DFT results

compound; space group; case; theory; remark; result; measured
alpha-quartz SiO2; -; C-C pair (C(Si)–C(Si)); r²SCAN; "C_Si–C_Si(0) may not be converged; the host may rearrange around C_Si–C_Si(-1)"; E(0/-) - E_VBM 5.05 eV; -
MgZnSeS; R3m, no. 160; H interstitial defect (H(i)); r2SCAN with HSE06 band edges; -; "E(+/-) - E_VBM 1.65 eV; E_CBM - E(+/-) 1.37 eV"; -
CuPt-ordered InGaP2; -; Si dopant on a Ga site (Si(Ga)); HSE06; -; "E(+/0) - E_VBM 1.47 eV; E_CBM - E(+/0) 0.01 eV"; -
BeZnSi2As4; I-4, no. 82; vacant As site (Va(As)); r2SCAN with HSE06 band edges; -; "E(+/0) - E_VBM 0.57 eV; E_CBM - E(+/0) 1.19 eV; E(0/-) - E_VBM 0.72 eV; E_CBM - E(0/-) 1.04 eV"; -
AgGa3As2Se2; P-4m2, no. 115; N dopant on a Se site (N(Se)); r2SCAN with HSE06 band edges; -; "E(0/-) - E_VBM 0.17 eV; E_CBM - E(0/-) 0.77 eV"; -
BaTe2O6; Cmcm; O vacancy, site 16h at 0.24 0.11 0.04; DD-RSH-CAM; further charges may be stable; "E(2+/0) - E_VBM 2.17 eV; E_CBM - E(2+/0) 2.37 eV; E(0/2-) - E_VBM 2.81 eV; E_CBM - E(0/2-) 1.74 eV"; -
wurtzite GaAs; P6_3mc, no. 186; C dopant on an As site (C(As)); r2SCAN with HSE06 band edges; -; "E(0/-) - E_VBM 0.04 eV; E_CBM - E(0/-) 1.31 eV"; "GaAs (cubic, F-43m): defect level above the valence band 26 meV (for C, 298 K, acceptor); GaAs (phase not stated): defect level above the valence band 26 meV (for C, 5 K, acceptor, free-to-bound photoluminescence)"
wurtzite GaN; P6_3mc, no. 186; Mn-Li pair (Mn(Ga)–Li(i)); HSE06; -; "E(2+/+) - E_VBM 0.46 eV; E_CBM - E(2+/+) 2.74 eV; E(+/0) - E_VBM 1.09 eV; E_CBM - E(+/0) 2.10 eV"; -
8H-SiC; -; Al dopant on a C site (Al(C)), site 2b at 1/3 2/3 0.22; HSE06; further charges may be stable; "E(0/-) - E_VBM 1.87 eV; E_CBM - E(0/-) 0.79 eV"; "SiC (4H, P63mc): defect level above the valence band 190 meV (for Al, acceptor, shallowest reported); SiC (6H, P63mc): defect level above the valence band 0.249 eV (for Al, acceptor)"
SrTiO3; Imma, no. 74; N dopant on an O site (N(O)), site 8g at 0.25 0.51 0.25; HSE06; "further charges may be stable; By its imaginary polar vibration the perfect crystal would distort at 0 K, and these numbers are for the undistorted form"; "E(3+/2+) - E_VBM 1.11 eV; E_CBM - E(3+/2+) 2.28 eV; E(2+/-) - E_VBM 1.60 eV; E_CBM - E(2+/-) 1.78 eV"; -
Ag3NbSe2S2; Cmm2, no. 35; N dopant on a S site (N(S)); DD-RSH-CAM; further charges may be stable; "E(0/-) - E_VBM 0.92 eV; E_CBM - E(0/-) 2.06 eV"; -
GeAsSe; C2/m, no. 12; N dopant on a Se site (N(Se)); r2SCAN+rVV10 with HSE06 band edges; -; "E(0/-) - E_VBM 0.21 eV; E_CBM - E(0/-) 0.88 eV"; -